Computed values

We ran HSE06 hybrid DFT on a substitutional silicon impurity at the boron site in BPS4 (boron thiophosphate) in I222 and found that its transition level ε(1+/0) measured from the VBM is 2.23 eV, its transition level ε(1+/0) measured down from the CBM is 0.86 eV, its transition level ε(0/1−) measured from the VBM is 2.26 eV and its transition level ε(0/1−) measured down from the CBM is 0.82 eV.
When Cs3B6H12S4Br in P63mc is calculated with r2SCAN meta-GGA, the calculated minimum vertical gap between the valence and conduction bands is 5.50 eV.
When MoSi2-type AlAu2 (+2% equibiaxial strain in (110)) is calculated with DFT-LDA, the atomic volume is 16.1 Å3/atom.
When AlCuSrSe3 in P21/m is calculated with r2SCAN meta-GGA, the average energy of the polar longitudinal-optic modes is 29 meV.
We ran r2SCAN meta-GGA on LuGd7O12 in I212121 and found that its hole effective mass along [001] is 8.0 m_e, its hole effective mass along the b axis is 8.8 m_e and its hole effective mass along a is 10 m_e.
We ran r2SCAN meta-GGA on L10 AgPd (along: 0 0 1) and found that its ideal tensile strength in the [001] direction is 20.47 GPa and its critical strain at the ideal tensile strength is 36 %.
When Sc6IrSb2 in P-62m is calculated with r2SCAN meta-GGA, the total magnon bandwidth W_mag is 227 meV.
We ran r2SCAN+rVV10 on the (20-1) surface of Cs2TiSe4 in C2/m and found that its surface energy is 0.24 J/m^2.
When MoCu2RbBr8 in P-1 is calculated with r2SCAN+U+rVV10, the occupation n_4p per Rb atom is 6.0, the occupied Rb 4p band centre relative to the VBM is -9.85 eV, the occupation n_3d per Cu atom is 9.5, the occupied Cu 3d band centre relative to the VBM is -2.21 eV, the occupation n_4d per Mo atom is 4.6 and the occupied Mo 4d band centre relative to the VBM is -2.59 eV.
We ran r2SCAN shifted to the HSE06 gap+SOC on BiNa2K4Sb in P-6m2 and found that its calculated optical absorption onset relative to E_g is 0.40 eV, its direct optical absorption onset E_onset at 10 μm⁻¹ is 1.68 eV, its α at 589 nm (direct transitions only) is 25 per μm and its photovoltaic efficiency limit of a 0.5 μm film from direct optical transitions is 2.1 %.
When Pt3Co3MoTi in P-4m2 (-2.25% equibiaxial strain in (001)) is calculated with GGA-PBEsol, the net magnetization is 0.33 Bohr magnetons per atom.
We ran r2SCAN meta-GGA on Y3AgAu2Zn2In in Amm2 and found that its elastic modulus c44 is 29.9 GPa, its elastic modulus c55 is 52.0 GPa and its elastic modulus c66 is 50.6 GPa.
When SnTa3 in Pm-3n is calculated with r2SCAN meta-GGA, the DOS at the Fermi level (SOC included) is 1.25 per eV per atom.
When Al4Ga3CuLa2 in P-4m2 is calculated with r2SCAN meta-GGA, the imaginary part of the dielectric constant due to interband transitions at 3 eV is 21 and the imaginary part of the dielectric constant due to interband transitions at 5 eV is 8.0.
When AlNbB4 in Immm is calculated with r2SCAN meta-GGA, the Nb-4d N(E_F) per eV per Nb atom is 0.61, the Al-3p N(E_F) per eV per Al atom is 0.050 and the B-2p N(E_F) per eV per B atom is 0.081.
When SnZr4Se8 in R-3m is calculated with r2SCAN+rVV10, the DOS at the Fermi level (SOC included) is 0.39 per eV per atom.
We ran r2SCAN meta-GGA on an isolated Ba impurity in epsilon-SnAg3 in Pmmn (remark: it replaces Ag; with a chemical potential of 0.0 eV for the replaced atom) and found that its heat of solution with respect to the pure elemental solute is 0.32 eV.
When InMg3N3 in P4/mmm is calculated with HISS, the atomic volume is 12.5 Å3/atom.
When a neutral zinc monovacancy in double perovskite PtZnLa2O6 (in the zinc-rich limit) is calculated with r2SCAN meta-GGA, the formation energy before relaxation is 5.37 eV and the Δμ_tot is 0.0 μB.
When a substitutional cobalt impurity at the uranium site in K2UO4 (potassium uranate) in I4/mmm is calculated with r2SCAN with HSE06 band edges, the zero-phonon line energy E_ZPL for capture of an electron by the defect with charge -1 is 2.35 eV, the reorganization energy for electron capture by the q = -1 defect is 0.90 eV, the average phonon energy ⟨ħω⟩ for electron trapping at a defect of charge -1 is 68 meV, the peak photon energy emitted if electron capture by the -1 charge state is radiative is 1.45 eV and the full width at half maximum of the emission band at 300 K for electron capture at charge -1 is 0.63 eV.
We ran r2SCAN meta-GGA on a random alloy of Ta0.5Sb1.5O5 in C2/c and found that its formation enthalpy is -1.84 eV per atom.
We ran r2SCAN+rVV10 on AuBS2 in C2/c and found that its average net Bader charge per Au atom is 0.17 e, its average net Bader charge per B atom is 1.65 e and its average net Bader charge per S atom is -0.91 e.
When Cr5FeIr6 in Immm is calculated with r2SCAN meta-GGA, the formation enthalpy is -0.25 eV per atom.
We ran r2SCAN meta-GGA on Bi2NaRbO4 in C2 and found that its calculated SOC-corrected minimum direct gap is 2.37 eV.
When the (001) facet of CdMgS2 in P-4m2 (half a layer of Cd termination above S) is calculated with r2SCAN meta-GGA, the Δz of surface Cd (positive away from the slab center) is -1.16 Å.
We ran r2SCAN meta-GGA on Co8Mg in I4/mmm and found that its incompressibility is 174 GPa.
We ran r2SCAN+U and HSE06 on MoAlBa2O6 in I4/mmm and found that its highest LO frequency of the IR-active modes is 723 cm⁻¹.
We ran r2SCAN meta-GGA on the (312) surface of Mo6IrGe in Pm-3 and found that its surface energy is 2.89 J/m^2.
When AgYSeS in P21 (T/K = 300) is calculated with r2SCAN meta-GGA, the third-order force as a percentage of the second-order force for classical thermal displacements is 22, the percent of heat-carrying phonon scattering due to four-phonon processes is 16 and the wave-like tunneling share of κ_L in percent is 12.
We ran HSE06 hybrid DFT on Co4FeGe in C2/m and found that its calculated energy gap is 0.00 eV.
We ran HSE06 hybrid DFT on Zn on Li's site in LiMg2RuH7 in P63/mmc and found that its transition level ε(1+/1−) measured from the VBM is 3.75 eV and its transition level ε(1+/1−) measured down from the CBM is 0.80 eV.
We ran r2SCAN meta-GGA on Ba2Zn5Ge in Cmcm and found that its wavelength at the reflectance minimum is 440 nm and its reflectivity at the bottom of the spectral dip is 49 %.